Simulation summary

Q: What does hybrid DFT (HSE06) give for MgCd3S3Se [P3m1, trigonal] (under 4 GPa pressure)?
A: The lowest optical phonon frequency at Γ (imaginary shown as negative) is 29.87 cm^-1.

Task: estimate the r2SCAN+rVV10 result for GaGeTe [C2/m] (+1.5% uniaxial strain along [100]).
Answer: lowest optical phonon frequency at Γ (imaginary shown as negative) 41.15 cm^-1

Task: estimate the AM05 result for tetragonal GeO2 ([001], [100] shear strain component = +3.6%).
Answer: lowest optical phonon frequency at Γ (imaginary shown as negative) 98.86 cm^-1

Q: What does DFT-PBEsol give for CoAl3 intermetallic [P4/mmm, tetragonal]?
A: The lowest optical phonon frequency at Γ (imaginary shown as negative) is 99.43 cm^-1.

Q: What does optB88-vdW give for zircon-type ScVO4 [I4_1/amd, tetragonal]?
A: The lowest optical phonon frequency at Γ (imaginary shown as negative) is 79.52 cm^-1.

Q: What does DFT-PBEsol give for LaHS2 [P2_1/m, monoclinic] (-3% strain along [100], no Poisson relaxation)?
A: The lowest optical phonon frequency at Γ (imaginary shown as negative) is -190.0 cm^-1.

Task: estimate the hybrid DFT (HSE06) result for the niobium ruthenium boride NbRu3B [Pm-3m, cubic].
Answer: lowest optical phonon frequency at Γ (imaginary shown as negative) 70.28 cm^-1

Task: estimate the optB88-vdW result for CaLuSeS [R3m, rhombohedral].
Answer: lowest optical phonon frequency at Γ (imaginary shown as negative) 127.1 cm^-1

Task: estimate the GFN1-xTB (tight binding) result for Ge3Si5 [R3m, rhombohedral].
Answer: lowest optical phonon frequency at Γ (imaginary shown as negative) 52.35 cm^-1

Q: What does MACE-MPA-0 (machine-learned potential) give for the titanium molybdenum antimonide TiMo5Sb2 [P-4m2, tetragonal]?
A: The lowest optical phonon frequency at Γ (imaginary shown as negative) is 73.37 cm^-1.

Q: What does hybrid DFT (HSE06) give for SrLa2Hg3 [P4/mmm] (+1.5% shear strain between [100] and [001])?
A: The lowest optical phonon frequency at Γ (imaginary shown as negative) is 40.06 cm^-1.

Task: estimate the hybrid DFT (HSE06) result for 4H-Cu.
Answer: lowest optical phonon frequency at Γ (imaginary shown as negative) 70.16 cm^-1